{"compound": "tetragonal TiCo8", "space_group": "I4/mmm", "method": "PBEsol+DMFT", "Sommerfeld parameter γ [mJ/(mol K²)]": 101.70}
{"compound": "phosgenite (Pb2(CO3)Cl2)", "method": "r²SCAN", "Cv(50 K) [J/(mol K)]": 70.4, "Cv(100 K) [J/(mol K)]": 112.8, "Cv(200 K) [J/(mol K)]": 141.6, "Cv(298 K) [J/(mol K)]": 155.2, "Cv(600 K) [J/(mol K)]": 179.2, "Cv(1000 K) [J/(mol K)]": 190.4}
{"compound": "rhombohedral YIn", "space_group": "R-3m", "method": "GGA-PBEsol", "mean linear expansion coefficient α at 300 K [10⁻⁶/K]": 14.77, "Grüneisen parameter at 300 K": 1.760, "constant-pressure heat capacity (Cp) at 300 K [J/(mol K)]": 50.50, "298.15 K entropy [J/(mol K)]": 88.24}
{"compound": "orthorhombic Rb2As3", "space_group": "Fmmm", "method": "r²SCAN+rVV10", "vibrational entropy at 50 K [J/(mol K)]": 51.0, "vibrational entropy at 100 K [J/(mol K)]": 109.5, "vibrational entropy at 200 K [J/(mol K)]": 185.0, "vibrational entropy at 298 K [J/(mol K)]": 232.0, "vibrational entropy at 600 K [J/(mol K)]": 318.0, "vibrational entropy at 1000 K [J/(mol K)]": 381.0}